Simulation summary

Compound	Space group	Method	Result
WAg2Cu	P4/mmm	LAK	cell volume (4 atoms) 65.20 Å³; volume per atom 16.30 Å³
Ag2VCl5Br	I4mm, #107	PET-OMat-S (machine-learned potential)	cell volume 597.0 Å³; number of atoms in the cell 18
Ga4Al3N3As4	R3m, #160	DFT-PBE	cell volume (hexagonal axes) 754.8 Å³; number of formula units Z 3
SnGeSTe	R3m, #160	CHGNet 0.3.0 (machine-learned potential)	cell volume (hexagonal axes) 318.4 Å³; number of atoms in the cell 12
Cd2Zn3S2Se3	R3m, #160	r²SCAN+D4	cell volume (hexagonal axes) 704.0 Å³; number of formula units Z 3
CsZnAs	P-6m2, #187	DFT-PBEsol	cell volume 89.07 Å³; number of atoms in the cell 3; volume per atom 29.69 Å³
Pb2SeTe	P4mm, #99	DFT-PBEsol	cell volume 125.1 Å³; number of atoms in the cell 4
PdAl2	Fm-3m, #225	optPBE-vdW	cell volume 211.4 Å³; number of atoms in the cell 12